Computed values

Nb-W compound NbW7 (P4/mmm); the Boltzmann equation for a metal (on r²SCAN's electron-phonon coupling, with PBEsol's spin-orbit correction); electron λ_mfp (300 K, r2SCAN, any SOC correction applied): 24.3 nm; r2SCAN electron-phonon resistivity at 300 K, SOC-corrected where applicable: 6.44 μΩ-cm; 300 K resistivity of 8-nm-wide square nanowires from r2SCAN, corrected for spin-orbit interaction where applicable: 24.0 μΩ-cm; Drude relaxation time at 300 K: 22.8 fs; r2SCAN electrical resistivity anisotropy ratio (max/min, including any SOC correction): 1.00; minimum over directions of the phonon-limited resistivity ρ at 300 K (r2SCAN, with SOC correction if any): 6.44 μΩ-cm